According to r²SCAN+rVV10, PtPd5Ba12 (C2/m, #12) has a volume of the unit cell (Z = 2) of 1611 Å³.
According to SevenNet-l3i5 (machine-learned potential), RuPdSi2 (Pmc2_1, #26) has a volume of the unit cell of 115.4 Å³ and a number of formula units Z of 2.
According to DFT-r2SCAN, SnGaLa2 (Amm2, #38) has a volume of the unit cell of 242.9 Å³ and a number of atoms in the cell of 8.
According to DFT-r2SCAN, AlPO4 (Cmcm) has a volume of the unit cell of 231.8 Å³ and a number of formula units Z of 4.